First-principles data

Formula & Space group & Method & Result \\
\hline
rock-salt zinc oxide & - & DFT (LDA) & volume of the conventional unit cell (8 atoms) 74.00 Å³ \\
CsAg3Se2 & C2/m & r2SCAN+rVV10 & volume of the conventional unit cell (24 atoms) 613.9 Å³ \\
InGa3As2Bi2 & Amm2, orthorhombic & PET-MAD-S 1.6 (machine-learned potential) & volume of the conventional unit cell 460.1 Å³; number of formula units Z 2 \\
Ca8PdCu2 & Cm, monoclinic & DFT-r2SCAN & volume of the conventional unit cell 702.7 Å³; number of formula units Z 2 \\
MnAl & Pm-3m & revTPSS & volume of the conventional unit cell 24.84 Å³; number of atoms in the cell 2; volume per atom 12.42 Å³ \\
elpasolite cesium silver indium chloride & - & DFT-r2SCAN & volume of the conventional unit cell (Z = 4) 1161 Å³ \\
L12 Pt3Al & - & LAK & volume of the conventional unit cell (4 atoms) 60.59 Å³ \\
Y2AlGe2 & Immm & DFT-r2SCAN & volume of the conventional unit cell 213.5 Å³; number of formula units Z 2 \\